DFT results

compound	symmetry	method	Fermi-level density of states [per eV per atom]
Rh4AuIn5	P4/mmm	r2SCAN meta-GGA	0.34
KAg2AmTe4	I4mm	r2SCAN+rVV10	0.47
Sr₇Ca₂ intermetallic	P6̄2m	r2SCAN meta-GGA	1.02
nickel telluride (Ni₂Te₃)	R3̄c	r2SCAN meta-GGA	0.56
ZrPdAl₂ intermetallic	Cmcm	r2SCAN meta-GGA	0.36
YPd₅In₂ intermetallic	I4/mmm	r2SCAN meta-GGA	0.28
C15 NpNi₂	-	r2SCAN meta-GGA	0.49
Mn₂NiPt₈ intermetallic	C2/m	r2SCAN meta-GGA	0.80
HfRu₅Ga₄ intermetallic	P4/mmm	r2SCAN meta-GGA	0.65
Ag3Au2Ga	Pmm2	r2SCAN meta-GGA	0.25
Sc₂Cr₂Ge₂C	C2/m	r2SCAN meta-GGA	0.38
barium iridium phosphide (BaIr₂P₂)	C2/c	r2SCAN meta-GGA	0.26
Y₆CuZn₅ intermetallic	Cmmm	r2SCAN meta-GGA	0.84
3R-calcium digermanide	-	r2SCAN meta-GGA	0.15
Hf3Ti2Ge3	P63/mcm	r2SCAN meta-GGA	0.43
La₃Sb₂S	Immm	r2SCAN+rVV10	0.34
Sc3CS2	Immm	r2SCAN meta-GGA	0.28
manganese iridium silicide (Mn₂IrSi)	I4̄m2	r2SCAN meta-GGA	0.46
cobalt silicide (Co₅Si)	Cmmm	r2SCAN meta-GGA	0.70
Mn₂O₃F	Amm2	r2SCAN+U	0.10
Rb2PuTa2O7	I4/mmm	r2SCAN+U	0.34
zirconium vanadium zinc nitride (Zr₂VZnN)	P4/mmm	r2SCAN meta-GGA	0.16
tungsten cobalt boride (WCoB)	Pnma	r2SCAN meta-GGA	0.20
Rh₁₂Ir₃Pt intermetallic	P4/mmm	r2SCAN meta-GGA	1.15
molybdenum nickel silicide (MoNi₉Si₂)	P4/mmm	r2SCAN meta-GGA	0.70
Sc₆Au₅Ga intermetallic	Cmmm	r2SCAN meta-GGA	0.56
YNi₂Zn₄ intermetallic	P4₂/mnm	r2SCAN meta-GGA	0.40
yttrium silver antimonide (Y₅Ag₂Sb)	I4/mcm	r2SCAN meta-GGA	0.85
scandium germanide (Sc₆Ge₅)	Ibam	r2SCAN meta-GGA	0.50
Tl3PaPu2Se6	C2/m	r2SCAN+rVV10	0.69
calcium zinc germanide (CaZn₄Ge₃)	P4/mmm	r2SCAN meta-GGA	0.17
Y₂PdAl₆ intermetallic	P3̄m1	r2SCAN meta-GGA	0.41